Calculated properties

## BaTa₂V₂O₁₁ (R3̄m, rhombohedral), (101̄4) surface, top layer half a plane of Ta₂O₆, then V
r2SCAN meta-GGA results
outward relaxation of surface Ta atoms relative to the slab center: -0.10 Å

## LaAgAuIn (F4̄3m, cubic)
r2SCAN meta-GGA results
11 component of the elastic stiffness tensor in Voigt notation: 104 GPa
12 component of the elastic stiffness tensor in Voigt notation: 66.3 GPa
44 component of the elastic stiffness tensor in Voigt notation: 17.4 GPa

## SnSi4Ge2C (Cm), -3% biaxial strain in the (001) plane
PET-OMat-S (machine-learned potential) results
lowest q = 0 optical phonon frequency ν_opt (minus sign if imaginary): 47.97 cm-1

## Ba₂WS₅ (I4mm, tetragonal), at 300 K
r2SCAN+rVV10 results
median mean free path of heat carriers: 17 nm
thermal-conductivity-weighted median phonon group velocity: 1.9 km s⁻¹
median lifetime of heat-carrying phonons: 8.0 ps

## CaPd4Ag2 (I4/mmm)
r2SCAN meta-GGA results
width of the hyperbolic region: 0.00 eV
interband ε_2 averaged over 800–2500 nm: 32

## NH4Y(C2O4)(SO4)·H2O (P21/c)
r2SCAN+rVV10 shifted to the HSE06 gap results
refractive index along the a axis at 589 nm: 1.65
refractive index n_b at 589 nm: 1.66
refractive index n for 589 nm light polarised normal to (001): 1.68

## Ba2CuRuO6 (I4/mmm)
r2SCAN meta-GGA results
bulk modulus B_0: 126 GPa

## Cd₅SSe₂Te₂ (R3m, rhombohedral)
PET-OMAD-S+D3(BJ) (machine-learned potential) results
lowest q = 0 optical phonon frequency ν_opt (minus sign if imaginary): 17.41 cm-1
directionally averaged lattice thermal conductivity κ_L at 300 K: 2.378 W/m-K
basal-plane (⊥ c) lattice thermal conductivity at T = 300 K: 2.565 W/m-K
lattice thermal conductivity κ_L along c at 300 K: 2.004 W/m-K
isotropic average of the lattice thermal conductivity tensor at 300 K in the absence of isotopic disorder: 2.402 W/m-K

## MgGeTeO₆ (P3̄1c, trigonal), Al on the Ge site (AlGe)
r2SCAN with HSE06 band edges results
remark: further charges may be stable
zero-phonon transition energy for electron capture by the q = 0 defect: 3.05 eV
Franck–Condon shift for electron capture at charge 0: 1.28 eV
mean phonon energy of the q → q − 1 electron-capture transition with q = 0: 65 meV
Huang–Rhys factor (lower bound) for electron capture in the 0 charge state: 19.6
classical energy barrier to non-radiative electron capture by the defect in charge state 0: 0.61 eV
emission maximum assuming radiative electron capture by a center of charge 0: 1.77 eV

## α-Sn (Fd-3m)
r2SCAN meta-GGA results
mean CLTE (100 K): 3.8 ppm/K
mean CLTE (200 K): 5.8 ppm/K
mean CLTE (300 K): 6.3 ppm/K
mean CLTE (400 K): 6.5 ppm/K
mean CLTE (500 K): 6.6 ppm/K
mean CLTE (700 K): 6.7 ppm/K
observed: linear thermal expansion coefficient = 5.5 10⁻⁶/K (gray tin, 300 K, approximate value)

## VNiRh₆ (I4/mmm, tetragonal)
r2SCAN meta-GGA results
bare Drude plasma energy: 5.53 eV
lowest of the three principal unscreened plasma energies: 3.77 eV
energy of the lowest plasmon mode: 9.25 eV
LSPR quality factor −ε′/ε″ (λ = 633 nm): 0.68
α_s (opaque sample): 22 %
T_vis of a 10 nm film: 8 %

## LuAgSi (P6̄2m, hexagonal), mobile holes (h⁺)
HSE06+SOC results
Seebeck coefficient α for a doping density of 1e+18/cm³ at 600 K: -18 μV K⁻¹
Seebeck coefficient α for a doping density of 1e+19/cm³ at 600 K: -17 μV K⁻¹
Seebeck coefficient α for a doping density of 1e+20/cm³ at 600 K: -13 μV K⁻¹
Seebeck coefficient α for a doping density of 1e+21/cm³ at 600 K: 47 μV K⁻¹

## CsYMgSe₃ (P2₁/m, monoclinic)
r2SCAN+rVV10 results
distance to the convex hull: 32 meV/atom
E_coh per atom: 4.33 eV/atom
density ρ: 4.13 g/cm³

## La2AlVO6 (P21/c)
r2SCAN+U shifted to the HSE06 gap results
absorption threshold for vertical transitions at α = 1 μm⁻¹: 4.62 eV
theoretical onset–gap separation (E_onset − E_gap): 1.85 eV
absorption threshold for vertical transitions at α = 10 μm⁻¹: 4.87 eV
direct optical absorption coefficient α at λ = 589 nm: 0.00 per μm
photovoltaic efficiency limit of a 0.5 μm film from direct optical transitions: 2.1 %

## perovskite lanthanum rhodate
r2SCAN meta-GGA results
temperature coefficient of the conduction band edge at 300 K (fixed lattice): -0.21 meV/K
ZPR_c at fixed lattice constants: -83 meV
conduction band edge shift at 300 K (fixed lattice): -124 meV

## C₉H₈O₂S (P2₁, monoclinic)
r2SCAN+rVV10 shifted to the HSE06 gap results
refractive index extrapolated to infinite wavelength: 1.80
ε_∞: 3.25
RI at 589 nm: 1.86
birefringence in the long-wavelength limit: 0.104
birefringence at 589 nm: 0.124
Abbe no.: 19

## CuGaSe₂(110) [I4̄2d] on a GaAs(110) [F4̄3m] substrate
r2SCAN+rVV10 with HSE06 band edges results
valence band step from GaAs to CuGaSe₂: -0.309 eV
conduction band step from GaAs to CuGaSe₂: -0.251 eV

## Y6NiI10 (P-1)
r2SCAN+rVV10 results
formation enthalpy: -1.41 eV/atom

## thallium(I) sulfide (Tl₂S) (P31m, trigonal)
r2SCAN+rVV10 results
band gap pressure coefficient: -52.3 meV/GPa
theoretical band-gap deformation potential dE_g/d ln V: 1.16 eV
theoretical V(∂E_g^dir/∂V): 0.45 eV
K: 22.2 GPa

## RhCu7 (Fm-3m)
r2SCAN meta-GGA results
density of states at the Fermi energy: 0.46 per eV per atom

## zinc indium telluride (ZnIn₂Te₄) (P4̄2m, tetragonal)
r2SCAN+SOC results
remark: The undoped crystal's own electrons and holes change the coefficient by 10 μV/K or more up to 10¹⁸ per cm³ at 900 K, and the second set's often at heavier doping and lower temperature too. Those values hang on the gap, and on giving electrons and holes the same relaxation time. r2SCAN usually makes a gap too narrow. HSE06 gives these bands a gap of 1.23 eV
intrinsic carrier concentration at 600 K: 3.1e+15 cm^-3
intrinsic carrier concentration at 900 K: 1.5e+17 cm^-3

## VBr₂Cl (Cmcm, orthorhombic)
r2SCAN+SOC results
V orbital magnetic moment (spin quantization axis along c): -0.030 μ_B

## Cmcm TiSi2(021) on P21/c La2SiO5(100)
r2SCAN+rVV10 results
shortest nearest-neighbour distance across the interface: 1.77 Å
interface dipole: 2.91 eV

## InSnCrCl₆ (P3, trigonal), +1.5% shear strain between [1-100] and [11-20]
HSE06 hybrid DFT results
remark: doubtful
m_e*: 1.38 m_0

## MoRu₃ (P6̄m2, hexagonal)
r2SCAN meta-GGA results
temperature coefficient of resistivity at 300 K: 0.37 % per K
electrical resistivity at 77 K: 2.4 uOhm cm
ρ_wire (8 nm, 300 K, best of three axes): 22 uOhm cm
current-weighted electron mean free path at 300 K: 4.0 nm
Drude scattering time τ at 300 K: 5.5 fs
electron thermal conductivity k_e at 300 K (WF law): 41 W/m-K

## CsErZnTe₃ (Cmcm, orthorhombic)
r2SCAN+rVV10 shifted to the HSE06 gap results
refractive index along the a axis at 589 nm: 2.91
refractive index n_b at 589 nm: 2.61
refractive index at 589 nm for light polarized along c: 2.85

## Sr₄CaMg₂ (R3̄m, rhombohedral)
r2SCAN meta-GGA results
bare Drude plasma energy: 2.68 eV
lowest of the three principal unscreened plasma energies: 2.40 eV
energy of the lowest plasmon mode: 8.52 eV
LSPR quality factor −ε′/ε″ (λ = 633 nm): 1.4
α_s (opaque sample): 31 %
T_vis of a 10 nm film: 57 %

## Ca₂Pt₄SnGe₃ (P4̄m2, tetragonal)
r2SCAN meta-GGA results
width of the hyperbolic region: 0.00 eV
interband ε_2 averaged over 800–2500 nm: 36

## yttrium oxyorthogermanate (Y₂GeO₅) (P2₁/c, monoclinic), mobile holes (h⁺)
r2SCAN+SOC results
Seebeck coefficient α for a doping density of 1e+18/cm³ at 900 K: 789 μV K⁻¹
Seebeck coefficient α for a doping density of 1e+19/cm³ at 900 K: 591 μV K⁻¹
Seebeck coefficient α for a doping density of 1e+20/cm³ at 900 K: 392 μV K⁻¹
Seebeck coefficient α for a doping density of 1e+21/cm³ at 900 K: 192 μV K⁻¹

## CaMg₄S₅ (C2/m, monoclinic)
r2SCAN meta-GGA results
effective longitudinal optical phonon frequency: 47 meV

## Sr₂MnPt₃Ge₄ (P4̄m2, tetragonal)
r2SCAN meta-GGA results
Sr 4d projected DOS at the Fermi level (states/eV per Sr atom): 0.31
Mn 3d projected DOS at the Fermi level (states/eV per Mn atom): 0.42
Pt 5d projected DOS at the Fermi level (states/eV per Pt atom): 0.28
Ge 4s projected DOS at the Fermi level (states/eV per Ge atom): 0.043
Ge 4p projected DOS at the Fermi level (states/eV per Ge atom): 0.39

## film of CuI(110) [F4̄3m] on SnSe(100) [Pnma]
r2SCAN+rVV10 results
work of separation per unit area: 0.272 J m-2
shortest nearest-neighbour distance across the interface: 2.39 Å
interface dipole: 0.759 eV